Calculated properties

TiRu4Si2Ge (space group Pmmm) by DFT (PBEsol) -> unit-cell volume 104.3 Å³, number of formula units Z 1
CrB-type ScSi (space group Cmcm) by r²SCANh -> cell volume V (8 atoms) 144.1 Å³